{"formula": "Ag3SbSe4", "sg": "Pmn21", "case": "121Sb Mössbauer spectrum", "xc": "r2SCAN+rVV10", "isomer shift against InSb (Sb) [mm/s]": 0.35, "quadrupole coupling (Sb) [mm/s]": 0.38, "field gradient Vzz (Sb) [×10²¹ V/m²]": -0.86, "field gradient's asymmetry (Sb)": 0.74}
{"formula": "LaSbTe", "sg": "P4/nmm", "case": "121Sb Mössbauer spectrum", "xc": "r2SCAN+rVV10", "isomer shift against InSb (Sb) [mm/s]": -1.20, "quadrupole coupling (Sb) [mm/s]": 20.61, "field gradient Vzz (Sb) [×10²¹ V/m²]": -47.0, "field gradient's asymmetry (Sb)": 0.00}